Calculated properties

crystal, symmetry, method, result
CoZn3, "P6_3/mmc, hexagonal", r2SCAN, resistivity times mean free path along worst axis 28.3 ×10⁻¹⁶ Ω m²
BaSr2Si3O9, "P-1, triclinic", r2SCAN, electron Frohlich coupling 3.24; electron polaron binding 150 meV; electron polaron mass 0.91 m_e; hole Frohlich coupling 10.8; mean longitudinal polar phonon 44 meV